r2SCAN predicts that tetragonal ErMn₂Si₂ (space group I4/mmm, tetragonal) has a λ at the reflectance dip of 510 nm and a reflectivity at the dip wavelength of 44 %. r2SCAN+U+rVV10 gives monoclinic Rb₂VI₄Br₂ (space group C2/m, monoclinic) a ΔH_f of -1.1 eV atom⁻¹.